orthorhombic strontium rhodium niobium oxide (Sr<sub>4</sub>RhNbO<sub>8</sub>) [No. 65]
functional: DFT-r2SCAN
elastic modulus c<sub>11</sub>: 235 GPa
elastic modulus c<sub>12</sub>: 73.8 GPa
elastic modulus c<sub>13</sub>: 124 GPa
elastic modulus c<sub>22</sub>: 258 GPa
elastic modulus c<sub>23</sub>: 73.3 GPa
elastic modulus c<sub>33</sub>: 235 GPa

orthorhombic Y-Pt-In compound YPtIn<sub>4</sub>(100) slab [No. 63]
functional: DFT-r2SCAN
surface energy γ: 0.91 J m-2

monoclinic AgAlO<sub>8</sub>Se<sub>2</sub> [No. 12]
functional: DFT-r2SCAN
energy above the convex hull: 0.0 meV atom⁻¹
cohesive energy E<sub>c</sub>: 4.02 eV atom⁻¹
ρ: 4.49 g/cc

tetragonal Zr-Ir-Pd-Zn compound ZrIrPdZn [No. 119]
functional: DFT-r2SCAN
density of states at the Fermi level: 0.29 per eV per atom

monoclinic Ti-Nb-Al compound Ti<sub>2</sub>Nb<sub>3</sub>Al<sub>4</sub> [No. 12]
functional: DFT-r2SCAN
average Bader volume of Ti: 11.8 Å3
average Bader volume of Nb: 20.1 Å3
average Bader volume of Al: 16.3 Å3

orthorhombic Ca-Sc-In compound Ca<sub>2</sub>ScIn<sub>3</sub> [No. 65]
functional: DFT-r2SCAN
electric field gradient (EFG) V<sub>zz</sub> at scandium nuclei: -0.68 ×10²¹ V/m²
scandium electric field gradient (EFG) asymmetry parameter: 0.87
absolute value of the nuclear quadrupole coupling constant of scandium: 3.59 MHz
Sc NQR frequency ν<sub>NQR</sub> (highest line): 0.708 MHz

tetragonal Y-Fe-Co compound YFe<sub>2</sub>Co<sub>9</sub> [No. 127]
functional: DFT-r2SCAN
average Bader volume of Y: 13.9 Å3
average Bader volume of Fe: 12.2 Å3
average Bader volume of Co: 12.3 Å3

tetragonal barium scandium oxide (Ba<sub>3</sub>Sc<sub>2</sub>O<sub>6</sub>) [No. 139]
functional: DFT-HSE06
calculated energy gap: 3.42 eV

tetragonal As<sub>3</sub>Mg<sub>4</sub>NaO<sub>12</sub> [No. 122]
functional: DFT-r2SCAN
electric field gradient (EFG) V<sub>zz</sub> at sodium nuclei: 0.62 ×10²¹ V/m²
sodium electric field gradient (EFG) asymmetry parameter: 0.00
absolute value of the nuclear quadrupole coupling constant of sodium: 1.55 MHz
Na NQR frequency ν<sub>NQR</sub> (highest line): 0.777 MHz

tetragonal copper cobalt lead selenide (Cu<sub>2</sub>CoPbSe<sub>4</sub>) [No. 121]
functional: DFT-r2SCAN
E<sub>form</sub>: -0.31 eV atom⁻¹

tetragonal copper titanium antimonide (CuTi<sub>2</sub>Sb<sub>3</sub>) [No. 115]
functional: PBEsol+DMFT
largest lasting magnetic moment of any d shell in the paramagnetic regime: 0.241 μ_B
largest instantaneous d-shell moment m<sub>inst</sub>: 1.665 μ_B
QP mass enhancement: 1.205

tetragonal V-Mo-Cr compound V<sub>2</sub>MoCr [No. 123]
functional: DFT-r2SCAN
ω<sub>p</sub>: 5.53 eV
Fermi-surface rms average of v<sub>F</sub>: 4.81 ×10⁵ m/s
λ × ρ<sub>0</sub>: 8.18 ×10⁻¹⁶ Ω m²
ω<sub>p</sub>,min: 3.94 eV
highest plasma frequency ω<sub>p</sub> in any direction: 6.17 eV
best-axis ρλ: 6.54 ×10⁻¹⁶ Ω m²

orthorhombic lanthanum titanium nitride (La<sub>2</sub>TiN<sub>3</sub>) [No. 71]
functional: DFT-r2SCAN
V/N: 15.8 A^3/atom

monoclinic barium lead bismuth oxide (Ba<sub>2</sub>PbBiO<sub>6</sub>) [No. 12]
functional: DFT-r2SCAN
E<sub>form</sub>: -1.96 eV atom⁻¹

trigonal potassium lead rhodium bromide (KPbRhBr<sub>6</sub>) [No. 163]
functional: r2SCAN+rVV10
electric field gradient (EFG) V<sub>zz</sub> at potassium nuclei: -0.072 ×10²¹ V/m²
potassium electric field gradient (EFG) asymmetry parameter: 0.00
absolute value of the nuclear quadrupole coupling constant of potassium: 0.105 MHz
K NQR frequency ν<sub>NQR</sub> (highest line): 0.052 MHz
electric field gradient (EFG) V<sub>zz</sub> at lead nuclei: 12.5 ×10²¹ V/m²
lead electric field gradient (EFG) asymmetry parameter: 0.00

orthorhombic ordered Hg<sub>0.25</sub>Zn<sub>0.75</sub>O [No. 31], copper interstitial defect (Cu<sub>i</sub>)
functional: DFT-r2SCAN
volume change on inserting one Cu atom: 14.0 Å3
M<sub>tot</sub>(host cell + one Cu atom) − M<sub>tot</sub>(host cell): 0.00 μ_B